Computed values

r2SCAN meta-GGA predicts that Ni4As3Se5 [R3] has an occupation n_4p per Se atom of 4.4 and a mean energy of the filled selenium 4p states measured from the Fermi level of -4.34 eV.
r2SCAN+rVV10 predicts that RbLuMnSe3 [Cmcm, no. 63] has an occupation n_4p per Rb atom of 6.0, a centroid of the occupied Rb 4p PDOS (E_VBM = 0) of -10.60 eV, an occupation n_5d per Lu atom of 2.0, an occupation n_4f per Lu atom of 14, a centroid of the occupied Lu 4f PDOS (E_VBM = 0) of -4.35 eV and an occupation n_3d per Mn atom of 5.4.
r2SCAN+rVV10 predicts that Rb3SbO3Se [R3c] has an occupation n_2p per O atom of 5.1, a centroid of the occupied O 2p PDOS (E_VBM = 0) of -1.34 eV, an occupation n_4p per Se atom of 4.9 and a centroid of the occupied Se 4p PDOS (E_VBM = 0) of -0.66 eV.
r2SCAN meta-GGA gives La3AsO3 [R-3, no. 148] an occupation n_5d per La atom of 1.4, a centroid of the occupied La 5d PDOS (E_VBM = 0) of -3.21 eV, an occupation n_4f per La atom of 0.2, a centroid of the occupied La 4f PDOS (E_VBM = 0) of -2.49 eV, an occupation n_4s per As atom of 1.6 and a centroid of the occupied As 4s PDOS (E_VBM = 0) of -8.96 eV.
r2SCAN+rVV10 gives Li2PbGeBr6 [R3, no. 146] an occupation n_4p per Br atom of 5.5 and a centroid of the occupied Br 4p PDOS (E_VBM = 0) of -2.03 eV.
r2SCAN meta-GGA predicts that CrAu6Ga [Fmmm, no. 69] has an occupation n_3d per Cr atom of 5.0, a mean energy of the filled chromium 3d states measured from the Fermi level of -1.77 eV, an occupation n_5d per Au atom of 9.7, a mean energy of the filled gold 5d states measured from the Fermi level of -4.66 eV, an occupation n_4s per Ga atom of 1.4 and a mean energy of the filled gallium 4s states measured from the Fermi level of -6.95 eV.
r2SCAN+rVV10 predicts that Ag3(CO3)2 [P-1, no. 2] has an occupation n_4d per Ag atom of 9.7, a centroid of the occupied Ag 4d PDOS (E_VBM = 0) of -2.97 eV, an occupation n_2p per C atom of 1.4, a centroid of the occupied C 2p PDOS (E_VBM = 0) of -7.24 eV, an occupation n_2p per O atom of 4.7 and a centroid of the occupied O 2p PDOS (E_VBM = 0) of -4.61 eV.
r2SCAN meta-GGA gives Cs3KF4 [Cmmm] an occupation n_5p per Cs atom of 5.9, a centroid of the occupied Cs 5p PDOS (E_VBM = 0) of -5.45 eV, an occupation n_3p per K atom of 6.0, a centroid of the occupied K 3p PDOS (E_VBM = 0) of -10.60 eV, an occupation n_2p per F atom of 5.8 and a centroid of the occupied F 2p PDOS (E_VBM = 0) of -0.60 eV.
r2SCAN meta-GGA predicts that Sr2MgPd3Ge4 [P-4m2, no. 115] has an occupation n_4d per Pd atom of 9.3, a mean energy of the filled palladium 4d states measured from the Fermi level of -3.40 eV, an occupation n_4s per Ge atom of 1.6, a mean energy of the filled germanium 4s states measured from the Fermi level of -8.44 eV, an occupation n_4p per Ge atom of 3.2 and a mean energy of the filled germanium 4p states measured from the Fermi level of -2.59 eV.
r2SCAN+rVV10 gives BaBi2As2 [R-3m, no. 166] an occupation n_4s per As atom of 1.8, a mean energy of the filled arsenic 4s states measured from the Fermi level of -10.77 eV, an occupation n_4p per As atom of 4.0 and a mean energy of the filled arsenic 4p states measured from the Fermi level of -2.86 eV.
r2SCAN+rVV10 gives C15H20BrNO3 [P2_1, no. 4] an occupation n_2p per C atom of 2.8, a centroid of the occupied C 2p PDOS (E_VBM = 0) of -4.97 eV, an occupation n_1s per H atom of 0.7, a centroid of the occupied H 1s PDOS (E_VBM = 0) of -5.10 eV, an occupation n_2p per O atom of 4.5 and a centroid of the occupied O 2p PDOS (E_VBM = 0) of -3.22 eV.
r2SCAN+U predicts that SrZnV(PO4)2 [P-1] has an occupation n_2p per O atom of 5.1 and a centroid of the occupied O 2p PDOS (E_VBM = 0) of -5.53 eV.
r2SCAN+rVV10 gives SrLa2Te3 [P-3m1, no. 164] an occupation n_5d per La atom of 2.2, an occupation n_4f per La atom of 0.2, a mean energy of the filled lanthanum 4f states measured from the Fermi level of -2.20 eV, an occupation n_5s per Te atom of 1.7, a mean energy of the filled tellurium 5s states measured from the Fermi level of -12.20 eV and an occupation n_5p per Te atom of 4.7.
r2SCAN meta-GGA predicts that Ni8In2Sb [C2/m, no. 12] has an occupation n_5s per Sb atom of 1.6, a mean energy of the filled antimony 5s states measured from the Fermi level of -11.02 eV, an occupation n_5p per Sb atom of 3.6 and a mean energy of the filled antimony 5p states measured from the Fermi level of -5.18 eV.
r2SCAN+rVV10 gives FrGdZnTe3 [Cmcm, no. 63] an occupation n_5d per Gd atom of 1.9, an occupation n_4f per Gd atom of 7.1, a centroid of the occupied Gd 4f PDOS (E_VBM = 0) of -5.11 eV, an occupation n_3d per Zn atom of 10, a centroid of the occupied Zn 3d PDOS (E_VBM = 0) of -6.86 eV and an occupation n_5s per Te atom of 1.8.
r2SCAN+U predicts that NiPdTeO6 [P42nm] has an occupation n_3d per Ni atom of 8.1, a centroid of the occupied Ni 3d PDOS (E_VBM = 0) of -2.48 eV, an occupation n_4d per Pd atom of 7.9, a centroid of the occupied Pd 4d PDOS (E_VBM = 0) of -3.83 eV, an occupation n_5s per Te atom of 0.7 and a centroid of the occupied Te 5s PDOS (E_VBM = 0) of -10.29 eV.
r2SCAN+rVV10 predicts that KBa4Bi3O [I4/mcm] has an occupation n_6p per Bi atom of 4.5, a centroid of the occupied Bi 6p PDOS (E_VBM = 0) of -1.02 eV, an occupation n_2p per O atom of 5.3 and a centroid of the occupied O 2p PDOS (E_VBM = 0) of -2.84 eV.
r2SCAN+rVV10 gives KMgInAs2 [C2/m, no. 12] an occupation n_3p per K atom of 6.0, a centroid of the occupied K 3p PDOS (E_VBM = 0) of -14.25 eV, an occupation n_5s per In atom of 1.1, a centroid of the occupied In 5s PDOS (E_VBM = 0) of -5.74 eV, an occupation n_5p per In atom of 1.8 and an occupation n_4s per As atom of 1.7.
r2SCAN meta-GGA predicts that YPS [P4/nmm] has an occupation n_4d per Y atom of 1.9, an occupation n_3p per P atom of 3.5, an occupation n_3p per S atom of 4.7 and a mean energy of the filled sulfur 3p states measured from the Fermi level of -2.68 eV.
r2SCAN+U gives Mg3Cr3O8 [R-3m, no. 166] an occupation n_3d per Cr atom of 4.0, a mean energy of the filled chromium 3d states measured from the Fermi level of -2.63 eV, an occupation n_2p per O atom of 5.2 and a mean energy of the filled oxygen 2p states measured from the Fermi level of -3.49 eV.
r2SCAN meta-GGA predicts that Ca3Be2(HPO4)2(PO4)2·4H2O [P-1] has an occupation n_1s per H atom of 0.4, a centroid of the occupied H 1s PDOS (E_VBM = 0) of -6.74 eV, an occupation n_3p per P atom of 1.1, a centroid of the occupied P 3p PDOS (E_VBM = 0) of -4.95 eV, an occupation n_2p per O atom of 5.1 and a centroid of the occupied O 2p PDOS (E_VBM = 0) of -2.88 eV.
r2SCAN meta-GGA predicts that Sc6RuSn2 [P-62m, no. 189] has an occupation n_3d per Sc atom of 1.8, a mean energy of the filled scandium 3d states measured from the Fermi level of -1.53 eV, an occupation n_4d per Ru atom of 7.5, a mean energy of the filled ruthenium 4d states measured from the Fermi level of -2.31 eV, an occupation n_5s per Sn atom of 1.4 and a mean energy of the filled tin 5s states measured from the Fermi level of -7.67 eV.
r2SCAN meta-GGA gives Mg3In3Sn2 [Pmmm, no. 47] an occupation n_5p per Sn atom of 3.1 and a mean energy of the filled tin 5p states measured from the Fermi level of -3.01 eV.
r2SCAN meta-GGA predicts that BaSrCa2Rh [P4/mmm, no. 123] has an occupation n_5p per Ba atom of 6.0, a mean energy of the filled barium 5p states measured from the Fermi level of -13.67 eV, an occupation n_4d per Rh atom of 9.1 and a mean energy of the filled rhodium 4d states measured from the Fermi level of -1.74 eV.
r2SCAN meta-GGA predicts that Ti5TaSn2 [I4/mmm, no. 139] has an occupation n_5p per Sn atom of 3.1 and a mean energy of the filled tin 5p states measured from the Fermi level of -3.10 eV.
r2SCAN meta-GGA predicts that CaLaPdAg [F-43m, no. 216] has an occupation n_4d per Ag atom of 9.8 and a mean energy of the filled silver 4d states measured from the Fermi level of -5.21 eV.
r2SCAN meta-GGA predicts that TaWMo [I4mm, no. 107] has an occupation n_5d per Ta atom of 3.9, a mean energy of the filled tantalum 5d states measured from the Fermi level of -2.38 eV, an occupation n_5d per W atom of 4.9, a mean energy of the filled tungsten 5d states measured from the Fermi level of -2.48 eV, an occupation n_4d per Mo atom of 5.3 and a mean energy of the filled molybdenum 4d states measured from the Fermi level of -2.42 eV.
r2SCAN meta-GGA predicts that BaV2O5(SeO3) [Pnma, no. 62] has an occupation n_5p per Ba atom of 6.0, a centroid of the occupied Ba 5p PDOS (E_VBM = 0) of -9.93 eV, an occupation n_3d per V atom of 2.9, a centroid of the occupied V 3d PDOS (E_VBM = 0) of -3.18 eV, an occupation n_4p per Se atom of 2.1 and a centroid of the occupied Se 4p PDOS (E_VBM = 0) of -4.46 eV.
r2SCAN meta-GGA gives Cu6GaSi [P-6m2, no. 187] an occupation n_3p per Si atom of 3.4 and a mean energy of the filled silicon 3p states measured from the Fermi level of -4.41 eV.
r2SCAN meta-GGA gives K3ScU2O9 [P-3m1, no. 164] an occupation n_3p per K atom of 6.0, a centroid of the occupied K 3p PDOS (E_VBM = 0) of -11.66 eV, an occupation n_3d per Sc atom of 1.1, a centroid of the occupied Sc 3d PDOS (E_VBM = 0) of -2.33 eV, an occupation n_6d per U atom of 1.8 and a centroid of the occupied U 6d PDOS (E_VBM = 0) of -3.10 eV.
r2SCAN meta-GGA predicts that CrB-type YSi [Cmcm] has an occupation n_4d per Y atom of 2.2, a mean energy of the filled yttrium 4d states measured from the Fermi level of -2.12 eV, an occupation n_3p per Si atom of 3.0 and a mean energy of the filled silicon 3p states measured from the Fermi level of -3.04 eV.
r2SCAN meta-GGA predicts that Mg5Ga2 [C2/c] has an occupation n_4s per Ga atom of 1.7, a mean energy of the filled gallium 4s states measured from the Fermi level of -6.55 eV, an occupation n_4p per Ga atom of 3.9 and a mean energy of the filled gallium 4p states measured from the Fermi level of -2.44 eV.